First-principles data

[r2SCAN] Na2UN3 [C2/m]: energy spacing of the two uppermost valence bands = 0.17 eV
[r2SCAN] Li3Er2YSe6 [C2/m]: energy spacing of the two uppermost valence bands = 0.00 eV
[r2SCAN] Ca7H12Cl2 [P-6]: energy spacing of the two uppermost valence bands = 0.00 eV
[r2SCAN] Cd2Zn2SF6 [Fd-3m]: energy spacing of the two uppermost valence bands = 0.00 eV
[r2SCAN] pure-silica ZSM-23 (SiO2) [Pmmn]: energy spacing of the two uppermost valence bands = 0.00 eV
[r²SCAN+U] ScInMo2O8 [P-3m1]: energy spacing of the two uppermost valence bands = 1.06 eV
[r²SCAN+rVV10] Cs2Pm2ZrSe6 [C2/m]: energy spacing of the two uppermost valence bands = 0.00 eV
[r2SCAN] RbSbF6 [R-3]: energy spacing of the two uppermost valence bands = 0.00 eV